revPBE+D3 gives orthorhombic ZnTmCsTe3 (Cmcm, orthorhombic) a cell volume V (24 atoms) of 821.0 Å³.
MACE-MPA-0 (machine-learned potential) gives cubic rubidium hexaiodotellurate (Fm-3m, cubic) a cell volume of 1707 Å³ and a number of formula units Z of 4.
HSE06 gives Hf2Nb5 (R-3m) a cell volume V (hexagonal axes, Z = 3) of 400.5 Å³.
HSE06 predicts that cubic BiLi3O4 (I-43m, cubic) has a cell volume V (Z = 8) of 651.2 Å³.
r2SCAN predicts that monoclinic RuCo4Pd3 (Cm, monoclinic) (remark: doubtful) has a unit cell volume of 209.5 Å³ and a number of atoms in the cell of 16.
r2SCAN gives orthorhombic PtErGe2 (Immm, orthorhombic) a cell volume of 607.4 Å³ and a number of formula units Z of 8.
HSE06+D3 gives triclinic NbTaFeS6 (P1, triclinic) a unit-cell volume (9 atoms) of 163.9 Å³ and a volume per atom of 18.22 Å³.
PBEsol+U gives cubic CmS2 (Fm-3m, cubic) a cell volume V of 278.7 Å³ and a number of atoms in the cell of 12.
GFN1-xTB (tight binding) predicts that GaAlAs2 (P3m1) has a unit cell volume of 91.22 Å³ and a number of atoms in the cell of 4.
r2SCAN predicts that BaGaSe2 (C2/m) has a unit cell volume (16 atoms) of 571.2 Å³.
PET-OMat-S (machine-learned potential) predicts that tetragonal AlY2N3 (I4/mmm, tetragonal) has a unit cell volume of 158.1 Å³ and a number of formula units Z of 2.
GFN1-xTB (tight binding) predicts that In2Ga4AlP7 (Imm2) has a conventional cell volume of 646.6 Å³, a number of formula units Z of 2 and a volume per atom of 23.09 Å³.